First-principles data

At the r²SCAN+U level, monoclinic Cr16O23 (space group P2, monoclinic) shows a net moment per formula unit of 0.00 μB.

According to PBEsol, Zn2Mn2S3Te (space group Pm) has a total magnetic moment of 0.06 μB/formula unit.